Computed values

| Compound | Space group | System | expt. | Theory | Remark | Result |
|---|---|---|---|---|---|---|
| Au1 La2 Li1 O2 Te2 | P-4m2 | (001)-plane biaxial strain: +0.75% | - | PBEsol | - | theoretical band gap 1.3 eV |
| Ba4 Mo1 O12 Pu3 | Im-3m | - | - | r2SCAN shifted to the HSE06 gap | - | direct absorption at 589 nm 17 per μm; efficiency of an ideal solar cell 0.5 μm thick by direct absorption 24.6 % |
| t-HfO2(001)/tetragonal BST50(110) [perovskite (100)] | - | - | - | r2SCAN+rVV10 | - | work of separation 1.54 J/m²; shortest distance across 1.93 Å; interface dipole 0.82 eV |
| Ag4 Ca5 Pd1 | P4/mmm | uniaxially strained by +0.5% along [100] | - | PET-OMAD-S (machine-learned potential) | - | volume 23 Å³/atom |
| Al1 In4 Mg3 | I4/mmm | - | - | r²SCAN | - | nearest neighbours (In–Al) 3.11 Å; nearest neighbours (Mg–In) 3.11 Å |
| Bi3W2SbO12 | P1 | holes | - | HSE06 + SOC | - | Seebeck coefficient at 900 K (doping 1e+18 per cm³) 741 μV/K; Seebeck coefficient at 900 K (doping 1e+19 per cm³) 542 μV/K; Seebeck coefficient at 900 K (doping 1e+20 per cm³) 343 μV/K; Seebeck coefficient at 900 K (doping 1e+21 per cm³) 140 μV/K |
| SrMoF7 | P21 | - | - | r2SCAN+U | - | vibrational free energy (50 K) 53 meV/atom; vibrational free energy (100 K) 50 meV/atom; vibrational free energy (200 K) 37 meV/atom; vibrational free energy (298 K) 15 meV/atom; vibrational free energy (600 K) -90 meV/atom; vibrational free energy (1000 K) -287 meV/atom |
| HfTi2N3 | P4/nmm | S substituting for N (next to 6 Ti), 1 in 24 | - | PBEsol | - | density of states within about 0.4 eV of the Fermi level 0.385 states/eV per atom |
| Cs3 Te6 U2 Y1 | C2/m | - | - | r2SCAN+rVV10 | - | sizes of spin moments (with spin-orbit coupling, U) 2.65 μB; net spin moment (with spin-orbit coupling) 5.78 μB per formula unit |
| Ba2 In1 O6 Te1 | Fm-3m | - | - | r²SCAN | - | theoretical band gap with spin-orbit coupling 0.00 eV |
| quicklime (CaO) | - | - | density = 3.32 g/cm³ (lime, cubic), cohesive energy = 1062.5 kJ/mol (298 K, enthalpy of atomisation at 298.15 K) | r2SCAN+rVV10 | - | density 3.41 g/cm³; energy above competing phases -976 meV/atom; cohesive energy 5.81 eV/atom |
| Mg1 Pb4 Se5 | R-3m | - | - | r²SCAN | - | volume 28 Å³/atom |
| Cs2 N4 O14 U1 | P2_1/c | - | - | r2SCAN+rVV10 | - | density 4.12 g/cm³; energy above competing phases -7 meV/atom; cohesive energy 4.46 eV/atom |
| Cd2 Ge1 La2 | Cmcm | - | - | MACE-MPA-0 (machine-learned potential) | - | bulk modulus 48 GPa |
| Cu2 S1 Se3 Si1 Zn1 | P1 | - | - | PBEsol | - | energy relative to the Cm order with 67% unlike pairs -5.316 meV/atom |
| Cd1 Mg2 O3 | P-3m1 | - | - | r2SCAN shifted to the HSE06 gap | - | onset of direct absorption at 1 per μm 3.96 eV; theoretical onset above band gap 0.32 eV; onset of direct absorption at 10 per μm 4.52 eV; direct absorption at 589 nm 0.00 per μm; efficiency of an ideal solar cell 0.5 μm thick by direct absorption 0.1 % |
| Fe11 O12 | P-1 | - | - | r2SCAN+U | without LO-TO splitting | highest zone-center phonon 542 cm-1 |
| O9 Os1 P3 | P-1 | - | - | r²SCAN | - | electrons per atom (filled shells, Os 5d) 6.1; band centre from the valence band top (filled shells, Os 5d) -2.25 eV; electrons per atom (filled shells, P 3p) 0.9; band centre from the valence band top (filled shells, P 3p) -8.35 eV; electrons per atom (filled shells, O 2p) 4.7; band centre from the valence band top (filled shells, O 2p) -6.21 eV |
| F1 N1 Si2 Zn6 | Fm-3m | - | - | r²SCAN | - | formation energy 0.2 eV/atom |
| S1 Sc2 Sn1 | R-3m | - | - | r²SCAN | - | mean Bader charge (Sc) 1.51 e; mean Bader charge (Sn) -1.32 e; mean Bader charge (S) -1.70 e |
| Ca4PNBr2 | P2/m | - | - | HSE06 | - | theoretical band gap 2.2 eV |
| Li2 O2 V1 | P-3m1 | - | - | r²SCAN | - | bulk modulus 123 GPa |
| Cu3 Pt2 Sc4 | P-3m1 | - | - | r²SCAN | metallic, and in good metals electrons carry most of the heat | bulk over shear modulus 3.83; longitudinal sound speed 4.16 km/s; transverse sound speed 1.83 km/s; mean sound speed 2.07 km/s; Debye temperature 239 K; minimum lattice thermal conductivity 0.66 W/(m K) |
| In2 S6 Zn3 | P3m1 | - | - | PBE+D3 | - | formation energy -0.7 eV/atom |
| Al3 Ti2 | C2/m | - | - | r2SCAN+SOC | - | volume 16 Å³/atom |
| Ni2 Tc1 U1 | P4/mmm | - | - | r²SCAN | - | reflectance (450 nm) 63 %; reflectance (550 nm) 56 %; reflectance (633 nm) 56 %; reflectance (650 nm) 57 % |
| H14 O2 Sr9 | P-3 | - | - | r²SCAN | - | field gradient Vzz (O) 0.23 ×10²¹ V/m²; field gradient's asymmetry (O) 0.00; quadrupole coupling size (O) 0.143 MHz; highest NQR line (O) 0.043 MHz |
| Mn2Co2IrPtGa2 | P-4m2 | 193Ir Mössbauer spectrum | - | r²SCAN | - | isomer shift against Ir metal (Ir) 0.12 mm/s |
| Br1 Cl6 Os1 | C2/c | - | - | r2SCAN+rVV10 shifted to the HSE06 gap | - | refractive index at long wavelengths 2.29; electronic permittivity 5.23; refractive index at 589 nm 2.93; birefringence at long wavelengths 0.617; birefringence at 589 nm 1.118; onset of direct absorption at 1 per μm 1.80 eV |
| Mn1 S4 Y2 | Fd-3m | - | - | r²SCAN | - | highest phonon frequency 341 cm-1; highest longitudinal phonon frequency at gamma 339 cm-1; mean phonon frequency 194 cm-1; Debye temperature of the mean phonon frequency 373 K; widest phonon gap 6 cm-1; zero point energy 36.1 meV/atom |
| orthorhombic dimolybdenum carbide | - | (100)-plane biaxial strain: +1.5% | - | OFR2 | - | density of states within about 0.4 eV of the Fermi level 0.567 states/eV per atom |
| Cr5SnS8 | Cm | - | - | r²SCAN | - | log moment slope with log volume 0.35; hydrostatic bulk modulus 49.5 GPa |